With DFT (PBE), we obtain for PtNiSi (space group P3m1) a unit cell volume (Z = 2) of 82.52 Å³. With LDA+U, we obtain for Ca2ScCuO6 (space group Fm-3m) a unit cell volume of 436.2 Å³ and a number of atoms in the cell of 40. Calculations on AuHg3 (space group Pm-3m) with PBE+D3(BJ) yield a unit cell volume of 84.71 Å³ and a number of atoms in the cell of 4. With MACE-MPA-0 (machine-learned potential), we obtain for Zr2VTiSi4 (space group Pm) a unit cell volume of 127.4 Å³ and a number of atoms in the cell of 8. With vdW-DF-cx, we obtain for vacancy-ordered double perovskite Rb2SnBr6 (space group Fm-3m) a unit cell volume (36 atoms) of 1206 Å³ and a volume per atom of 33.50 Å³. With hybrid DFT (HSE06), we obtain for Ge4SnC3 (space group P3m1) a unit cell volume of 125.0 Å³ and a number of formula units Z of 1. Calculations on RuPd (space group R-3m) with SevenNet-0 (machine-learned potential) yield a unit cell volume (hexagonal axes) of 88.12 Å³ and a number of formula units Z of 3. With MACE-MPA-0 (machine-learned potential), we obtain for BaSrPtGa (space group R3m) a unit cell volume (hexagonal axes, 12 atoms) of 438.5 Å³. With PET-OMat-S (machine-learned potential), we obtain for NbSiAs (space group P4/nmm) a unit cell volume of 98.59 Å³ and a number of atoms in the cell of 6. With hybrid DFT (HSE06), we obtain for Ag2Sb2MnS6 (space group C2/m) a unit cell volume (22 atoms) of 467.8 Å³ and a volume per atom of 21.26 Å³. Calculations on NiAs-type barium oxide with WC yield a unit cell volume of 80.77 Å³ and a number of formula units Z of 2. Calculations on Mn2CoNi (space group P4/mmm) with DFT (r2SCAN) yield a unit cell volume of 47.84 Å³ and a number of atoms in the cell of 4. With DFT (r2SCAN), we obtain for Zr3Cu3Sn3H2 (space group P-62m) a unit cell volume (Z = 1) of 170.6 Å³ and a volume per atom of 15.51 Å³. Calculations on Ti2AlC (space group R3m) with DFT (r2SCAN) yield a unit cell volume (hexagonal axes, 12 atoms) of 166.4 Å³. With DFT (PBEsol), we obtain for ZrTiV3Fe (space group R3m) a unit cell volume (hexagonal axes, 18 atoms) of 261.4 Å³ and a volume per atom of 14.52 Å³. Calculations on NiCuIn4 (space group P4/mmm) with DFT (r2SCAN) yield a unit cell volume (6 atoms) of 120.4 Å³. Calculations on Ta2NiS6 (space group P-3m1) with r2SCAN+rVV10 yield a unit cell volume of 166.8 Å³ and a number of atoms in the cell of 9. With PET-OMat-S (machine-learned potential), we obtain for Mn3IrN (space group Pm-3m) a unit cell volume (Z = 1) of 57.35 Å³. With rev-vdW-DF2, we obtain for TaI2F7 (space group C2/c) a unit cell volume (40 atoms) of 839.2 Å³. Calculations on LiIr (space group P-6m2) with DFT (r2SCAN) yield a unit cell volume (2 atoms) of 26.50 Å³. Calculations on CdZn4S5 (space group R3m) with hybrid DFT (HSE06) yield a unit cell volume (hexagonal axes) of 629.9 Å³, a number of formula units Z of 3 and a volume per atom of 21.00 Å³. Calculations on Ba2Cu2CS (space group P-6m2) with PET-MAD-S 1.6 (machine-learned potential) yield a unit cell volume of 124.1 Å³ and a number of atoms in the cell of 6. Calculations on Cr7Ge (space group Pm-3) with DFT (PBEsol) yield a unit cell volume (8 atoms) of 91.98 Å³. Calculations on Sr3OI3Cl (space group P-1) with r2SCAN+rVV10 yield a unit cell volume of 506.7 Å³, a number of formula units Z of 2 and a volume per atom of 31.67 Å³. With r2SCAN+D3(BJ), we obtain for SrLaAgSe3 (space group Cmcm) a unit cell volume (24 atoms) of 651.5 Å³. Calculations on Pb2SiGeC2 (space group P3m1) with hybrid DFT (HSE06) yield a unit cell volume of 113.6 Å³, a number of formula units Z of 1 and a volume per atom of 18.93 Å³. With BEEF-vdW, we obtain for Nb3Se5Cl7 (space group P21/m) a unit cell volume of 857.4 Å³ and a number of atoms in the cell of 30. With DFT (r2SCAN), we obtain for CsAgHgSe2 (space group I-4m2) a unit cell volume of 294.1 Å³ and a number of formula units Z of 2. Calculations on AlNbAs2I2 (space group P2/m) with PBE+D3(BJ) yield a unit cell volume of 150.8 Å³ and a number of formula units Z of 1. With hybrid DFT (HSE06), we obtain for BaGa2Sb2O7 (space group R32) a unit cell volume (hexagonal axes) of 656.3 Å³, a number of atoms in the cell of 36 and a volume per atom of 18.23 Å³. With DFT (r2SCAN), we obtain for HgPt4Te3 (space group Pm) a unit cell volume (Z = 1) of 186.4 Å³ and a volume per atom of 23.30 Å³. Calculations on BaAuInAl2 (space group I4mm) with DFT (r2SCAN) yield a unit cell volume (Z = 2) of 245.1 Å³.